Calculated properties

compound & space group & theory & total spin moment [μB per formula unit] \\
\hline
CaV2O6 & Cmce & r²SCAN+rVV10 & 0.00 \\
Sr2Th3Hf5N10 & C2/m & r²SCAN & 0.00 \\
La$_{2}$SbS$_{5}$ & No. 55 & HSE06 & 0.00 \\
ZnAlSbTe & Pmm2 & r²SCAN+rVV10 & 0.00 \\